Computed values

In2AlSb3 in Cm
functional: vdW-DF3-opt1
cell volume per atom: 25.9 Å³ per atom

Pd2Se in Pnma, (111) surface
functional: r2SCAN meta-GGA
γ_surf: 0.51 J/m2

SrCuCr2O8 in P-1
functional: r2SCAN meta-GGA
F_vib including zero-point energy at 50 K: 72 meV per atom
F_vib including zero-point energy at 100 K: 70 meV per atom
F_vib including zero-point energy at 200 K: 59 meV per atom
F_vib including zero-point energy at 298 K: 40 meV per atom
F_vib including zero-point energy at 600 K: -53 meV per atom
F_vib including zero-point energy at 1000 K: -230 meV per atom

Ti2Ge5C7 in R3m, +1.2% biaxial strain in the (0001) plane
functional: r2SCAN+D3(BJ)-ATM
ΔE vs. the undeformed cell: 4.610 meV per atom
half-trace of the in-plane stress tensor (compression negative): 4.925 GPa

monoclinic ZrO2, calculated at 600 K
functional: r2SCAN meta-GGA
cubic force at classical thermal amplitudes (% of harmonic): 17
four-phonon share of heat-carrying phonon scattering in per cent: 8
Wigner coherence term as a percentage of total κL: 14

YHfPd2 in P4/mmm
functional: r2SCAN meta-GGA
ρλ product along the least favorable axis: 14.3 ×10⁻¹⁶ Ω m²

Mg2TaN3 in Cmc21
functional: HSE06 hybrid DFT
enthalpy of formation: -1.12 eV/atom

K2AgP in Cmcm
functional: r2SCAN + spin-orbit coupling
remark: The undoped crystal's own electrons and holes change the coefficient by 10 μV/K or more up to 10¹⁸ per cm³ at 900 K, and the second set's often at heavier doping and lower temperature too. Those values hang on the gap, and on giving electrons and holes the same relaxation time. r2SCAN usually makes a gap too narrow. HSE06 gives these bands a gap of 1.83 eV
undoped conductivity σ along lattice vector a divided by scattering time τ at 900 K: 0.00071 ×10¹⁸ per Ω m s
intrinsic electrical conductivity in the b direction divided by the relaxation time at 900 K: 0.00066 ×10¹⁸ per Ω m s
undoped electrical conductivity over relaxation time along the c axis at 900 K: 0.0031 ×10¹⁸ per Ω m s